compound; space group; method; on-site magnetic moment m_Ta [μB]
Cs₆TaP₄; P6₃mc; r2SCAN+rVV10; -0.06